DFT results

With r²SCAN+rVV10, we obtain for Sr5CaS6 (C2/m) an electron effective mass of 0.42 m_e.

Calculations on lithium osmate (LiOsO3) (R-3c) with r²SCAN shifted to the HSE06 gap yield a refractive index at 589 nm (across c) of 5.73 and a refractive index at 589 nm (along c) of 6.47.

Calculations on caesium cadmium bromide (CsCdBr3) (P6_3/mmc) with r²SCAN+rVV10 yield a mean on site force constant (Cs) of 16 N/m, a mean on site force constant (Cd) of 80 N/m and a mean on site force constant (Br) of 49 N/m.

With PET-OMat-S (machine-learned potential), we obtain for Pb3SnZn2Te6 (P3m1) a formation energy of -0.30 eV/atom.

Calculations on a neutral vacant O site (Va_O) in AlTiGeO4(AsO4) (P3_1) with HSE06 yield a change of the net moment by a vacancy of 0.00 μB.

Calculations on MgGa2GeN4 (Pc) with r2SCAN yield a magnetic moment of 0.00 μB/atom.

Calculations on Ti6TaSiC4 (P-6m2) with r2SCAN yield a formation energy of -0.84 eV/atom.

Calculations on Y2Fe9Al8 (R-3m) with r2SCAN yield an elastic constant (C11) of 261 GPa, an elastic constant (C12) of 66.9 GPa, an elastic constant (C13) of 38.1 GPa, an elastic constant (C33) of 283 GPa, an elastic constant (C44) of 65.3 GPa and an elastic constant (C14) of -3.0 GPa.

Calculations on CaMnAs (P4/nmm) (under 4.5 GPa pressure) with HSE06 yield a density of states within about 0.2 eV of the Fermi level of 0.155 states/eV per atom, a spin polarisation near the Fermi level of -98.36 % and a largest spin moment on one atom of 4.194 μB.

With r2SCAN, we obtain for Y3Ni4Zn2 (C2/m) a resistivity times mean free path along worst axis of 23.4 ×10⁻¹⁶ Ω m².

Calculations on Nb3Mn5Co3Al (P3m1) with optB86b-vdW (remark: doubtful: it includes the strain energy of another functional's geometry) yield a formation energy of -0.25 eV/atom.

Calculations on the a-Al2O3–crystalline WZrC2 interface with r²SCAN with HSE06 band edges (remark: a learned potential made the glass; doubtful) yield a hole barrier of 4.312 eV.